Computed values

| crystal | symmetry | system | theory | remark | surface energy [J/m2] |
|---|---|---|---|---|---|
| C10H8CdClN3O2(100) surface | P-1 | a half layer of H termination above H | r²SCAN+rVV10 | - | 0.13 |
| YAu4Zn3(10-10) surface | R-3m | thickness t = 6.4 Å | DFT-HSE06 | doubtful: it includes the strain energy of another functional's geometry | 1.01 |
| YScAl4(100) surface | F-43m | a half layer of Y termination above 2 Al | DFT-r2SCAN | - | 1.51 |
| double perovskite Ba2ScNbO6 | Fm-3m | (211) surface | DFT-r2SCAN | - | 1.38 |
| Sc2PdIn(110) surface | P4/mmm | - | DFT-r2SCAN | - | 1.19 |
| CoNiSi2(011) surface | P21/m | spin polarisation off | DFT-r2SCAN | - | 1.91 |
| Co4PtB3(100) surface | I4/mcm | - | DFT-r2SCAN | - | 2.07 |
| NbW2(100) surface | Cmmm | thickness t = 9.6 Å | DFT-PBEsol | - | 3.91 |
| YNiIn2(010) surface | Cmcm | spin polarisation off | DFT-r2SCAN | - | 1.11 |
| Li2MgNi(331) surface | F-43m | spin polarisation off | DFT-r2SCAN | - | 0.87 |
| U3TiGe5(21-30) surface | P63/mcm | - | DFT-r2SCAN | - | 1.39 |
| Co2FeGa(331) surface | Fm-3m | - | DFT-r2SCAN | - | 2.45 |
| HfZr5C6 | C2/m | (131) surface, ending in HfZr5C6 over HfZr5C6 | DFT-r2SCAN | - | 1.74 |
| Zr2IrPd2Cd2(001) surface | I4/mmm | - | DFT-r2SCAN | - | 0.80 |
| CaLaGa3S7(111) surface | Cmm2 | - | r²SCAN+rVV10 | - | 0.71 |
| Ga3Si2As3(10-11) surface | R3m | - | DFT-r2SCAN | may be polar | 1.08 |
| Nb3B4(015) surface | Immm | - | DFT-r2SCAN | - | 2.93 |
| ScPd2B(10-10) surface | P6222 | - | DFT-r2SCAN | - | 1.79 |
| ordered GaSb0.2As0.8(301) surface | P21 | - | r²SCAN+rVV10 | - | 0.72 |
| Rb2Lu4Cu4S9(001) surface | C2/m | differently terminated | DFT-r2SCAN | - | 0.52 |
| ordered MgS0.5Te0.5(110) surface | I-42d | thickness t = 4.3 Å | DFT-r2SCAN | - | 0.40 |
| Cs3GaSb2(101) surface | Immm | - | DFT-r2SCAN | - | 0.21 |
| YScB4(10-12) surface | P6/mmm | - | DFT-r2SCAN | - | 2.09 |
| Be3Zn3P4 | P-43m | (210) surface | DFT-r2SCAN | perhaps lowered by a distortion | 0.06 |
| Ba2Mn2O5(110) surface | C2 | - | DFT-r2SCAN | may be polar | 1.03 |
| BaPd2Au(10-10) surface | R-3m | thickness t = 8.0 Å | DFT-HSE06 | doubtful: it includes the strain energy of another functional's geometry | 0.93 |
| Sb8Se3(01-18) surface | R-3m | - | r²SCAN+rVV10 | perhaps lowered by a distortion | 0.49 |
| Mn2HfWO8(010) surface | Cmmm | thickness t = 10.5 Å | PET-OMat-S (machine-learned potential) | not the ground state | 0.26 |
| ScZrZn2(110) surface | P4/mmm | thickness t = 6.9 Å | DFT-PBEsol | - | 1.61 |
| CaSn(BO3)2(10-17) surface | R-3 | - | DFT-r2SCAN | - | 1.05 |
| La3Ni4Al7 | C2/m | (20-3) surface, no spin | r²SCAN+rVV10 | - | 1.35 |
| ordered In0.25Ga0.75S(001) surface | Cmce | - | r²SCAN+rVV10 | - | 0.13 |